Simulation summary

Formula; Symmetry; Functional; Unit cell volume (Z = 1) [Å³]
Sn₄AuCu₃Sr₂; P1; DFT (r2SCAN); 231.6